Simulation summary

formula  space group  case  theory  remark  result
Ta3W2Ir  P4/mmm  -  r2SCAN meta-GGA  -  average volume per atom 16.6 Å³ per atom
Pb2Ge(SeO3)4  P21/c  -  r2SCAN meta-GGA  -  1D u_rms(Pb) at 0 K 0.037 Å; 1D u_rms(Ge) at 0 K 0.036 Å; 1D u_rms(Se) at 0 K 0.039 Å; 1D u_rms(O) at 0 K 0.062 Å
YF3  P6_3/m, No. 176  substitutional S on the F site (S_F)  r2SCAN with HSE06 band edges  further charges may be stable  ZPL energy for electron capture by the 0 charge state 5.22 eV; lattice reorganization energy λ (e⁻ capture, initial q = 0) 1.49 eV; average phonon energy ⟨ħω⟩ for electron trapping at a defect of charge 0 44 meV; lower bound on the Huang–Rhys factor S for electron capture in charge state 0 33.9; classical electron capture barrier for charge state 0 2.35 eV; PL band maximum ħω_max for radiative capture of a CBM electron in charge state 0 3.73 eV
Au8InGe2  C2/m  -  r2SCAN meta-GGA  -  hyperbolic bandwidth 0.00 eV; average interband ε₂ between 800 and 2500 nm 71
Sr3In2N4  C2/c  -  r2SCAN meta-GGA  -  average volume per atom 17.8 Å³ per atom
MgGeAs2  I-42d  Ge on Mg's site  DD-RSH-CAM  -  (2+/1+) defect level above the top of the valence band 0.93 eV; (2+/1+) defect level below the bottom of the conduction band 0.79 eV; (1+/0) defect level above the top of the valence band 1.17 eV; donor ionization energy (1+/0) 0.55 eV
Zr4SiC2P  P-6m2  -  r2SCAN meta-GGA  -  absorption cross section per unit volume of a small sphere in water from 400 to 700 nm 14 μm²/μm³; absorption cross section per unit volume of a small sphere in water from 700 to 1350 nm 4.0 μm²/μm³
AlCoF6  R-3  -  r2SCAN meta-GGA  -  formation energy from the elements -2.97 eV per atom
Cs2KPmCl6  P2_1/c, No. 14  -  r2SCAN+rVV10  -  K NQCC (absolute value) 0.361 MHz; maximum potassium nuclear quadrupole resonance (NQR) frequency 0.199 MHz
K4NaCe3S8  R-3m, No. 166  -  r2SCAN+rVV10  -  Vzz at the Na nucleus 0.35 ×10²¹ V/m²; EFG asymmetry (Na) 0.00; Na NQCC (absolute value) 0.888 MHz; maximum sodium nuclear quadrupole resonance (NQR) frequency 0.444 MHz
Ba2Zn5Al3  P-4m2, No. 115  -  r2SCAN meta-GGA  -  avg. Bader vol. (Ba) 26.6 Å^3; avg. Bader vol. (Zn) 21.2 Å^3; avg. Bader vol. (Al) 21.9 Å^3
cristobalite-type BPO4  I-4, No. 82  Cu interstitial defect (Cu_i)  r2SCAN with HSE06 band edges  further charges may be stable  (2+/1+) defect level above the top of the valence band 2.06 eV; (2+/1+) defect level below the bottom of the conduction band 7.45 eV; (1+/1-) defect level above the top of the valence band 7.00 eV; (1+/1-) defect level below the bottom of the conduction band 2.51 eV
amorphous indium silicon tin oxide (Si/(In+Si+Sn) = 0.26, Sn/(In+Si+Sn) = 0.23)  -  -  r2SCAN+rVV10  a learned potential made the glass  harmonic specific heat at 500 K 0.492 J g⁻¹ K⁻¹; harmonic specific heat at 600 K 0.511 J g⁻¹ K⁻¹
Sc2Se2S  Immm, No. 71  -  r2SCAN meta-GGA  -  root-mean-square displacement of scandium atoms along a at 298 K 0.082 Å; rms displacement of Sc along the b axis at 298 K 0.092 Å; Sc c-axis RMS displacement at 298 K 0.096 Å; root-mean-square displacement of selenium atoms along a at 298 K 0.086 Å; rms displacement of Se along the b axis at 298 K 0.076 Å; Se c-axis RMS displacement at 298 K 0.096 Å
Li5VO(PO4)2  Ibam, No. 72  -  HSE06 hybrid DFT  -  clamped-ion dielectric permittivity ε(∞) 2.93; index of refraction (n) 1.71; refractive index anisotropy (Δn) 0.146; sub-bandgap reflectance 0.069; electronic polarizability 15.5 Å³ per formula unit
cubic LaRu2 (100) deposited on monoclinic Ni3Sn4 (100)  -  -  r2SCAN+rVV10  -  shortest film–substrate distance 2.46 Å
CaZn(SO4)2  P-3, No. 147  -  r2SCAN meta-GGA  -  avg. Bader vol. (Ca) 12.4 Å^3; avg. Bader vol. (Zn) 8.7 Å^3; avg. Bader vol. (S) 3.4 Å^3; avg. Bader vol. (O) 14.6 Å^3
LiSn (111)  Fd-3m, No. 227  -  r2SCAN+rVV10  -  surface energy per unit area 0.36 J m-2
Cu2GaCrO4  P-3m1  -  r2SCAN+U shifted to the HSE06 gap  -  absorption threshold for vertical transitions at α = 1 μm⁻¹ 3.70 eV; computed absorption edge offset above Eg 0.84 eV; absorption threshold for vertical transitions at α = 10 μm⁻¹ 3.92 eV; direct optical absorption coefficient α at λ = 589 nm 0.00 per μm; photovoltaic efficiency limit of a 0.5 μm film from direct optical transitions 0.7 %
amorphous Ge26Se74  -  -  r2SCAN+rVV10  a learned potential made the glass; its conductivities tend to be high  Cahill-Pohl minimum thermal conductivity at 300 K 0.24 W m⁻¹ K⁻¹; Cahill minimum lattice thermal conductivity κ_min at high temperature 0.24 W m⁻¹ K⁻¹; longitudinal acoustic velocity 2.09 km/s; S-wave velocity 1.11 km/s
CaRhSn  P-62m, No. 189  -  r2SCAN meta-GGA  -  R(450 nm) 53 %; R(550 nm) 56 %; R(633 nm) 63 %; R(650 nm) 63 %
KPtO6I  P312, No. 149  biaxially strained by +1.5% in the (11-20) plane  r2SCAN meta-GGA  -  average volume per atom 15.9 Å³ per atom
W0.5Ni1.5B  I4/mcm, No. 140  random substitutional alloy  r2SCAN meta-GGA  -  formation energy from the elements -0.16 eV per atom
1L-SnSe/molybdenum (110)  -  -  r2SCAN+rVV10  the sheet didn't stay whole  work of separation without relaxation 3.467 J m-2; work function Φ of the contact 4.689 eV; E_vac(with sheet) − E_vac(without sheet) -0.213 eV
Ba2Cu2O5  Pna2_1, No. 33  at T = 300 K  r2SCAN meta-GGA  -  third-order force as a percentage of the second-order force for classical thermal displacements 18; 4ph percentage of the scattering rate of heat-carrying modes 7; Wigner coherence term as a percentage of total κL 14
RbKCu4Cl4I2  Pm  -  HSE06 hybrid DFT  -  mean distance d_avg of the 6 nearest atoms from the K site 3.318 Å
K2TlPu3O12  R-3m  -  r2SCAN+U  -  convex hull distance ΔE_hull 144 meV per atom; calculated density 6.42 g cm⁻³
TaWTe4  Pmn2_1, No. 31  -  r2SCAN+rVV10  -  E_exfol 23.6 meV/Å²; E_exfol/atom 90 meV per atom; interlayer binding energy without relaxation of the isolated layer 28.7 meV/Å²; monolayer density of states at the Fermi level 0.24 per eV per atom; electrostatic potential step across the monolayer 0.01 eV
RuRh2Al3  P4/mmm  99Ru Mössbauer spectrum  r2SCAN meta-GGA  -  ruthenium isomer shift referenced to metallic ruthenium -0.41 mm/s; e²qQ for Ru 0.33 mm/s; Vzz at the Ru nucleus 4.22 ×10²¹ V/m²; EFG asymmetry (Ru) 0.00
La8Zn  I4/mmm, No. 139  -  r2SCAN meta-GGA  -  number of 5d electrons per lanthanum atom in filled states 2.4; occupied La 5d band center relative to the Fermi level -0.95 eV; number of 4f electrons per lanthanum atom in filled states 0.1; occupied La 4f band center relative to the Fermi level -0.61 eV; number of 3d electrons per zinc atom in filled states 10; occupied Zn 3d band center relative to the Fermi level -6.86 eV
C6H2Ag2N2O4  P4_3, No. 78  -  r2SCAN+rVV10  -  bulk/shear modulus ratio 2.78; longitudinal speed of sound 3.84 km/s; shear sound velocity 1.90 km/s; average sound velocity 2.13 km/s; Debye temperature 290 K; minimum lattice thermal conductivity κ_min 0.89 W m⁻¹ K⁻¹
PtCu5Al4  P3m1  -2.4% biaxial strain in the (0001) plane  WC  -  DOS near EF (about ±0.2 eV) 0.291 states/eV per atom